Calculated properties

formula	symmetry	method	bulk modulus [GPa]
Co3Ce2Ge5	No. 72	r²SCAN	107
Mg23Sr6	No. 225	r²SCAN	30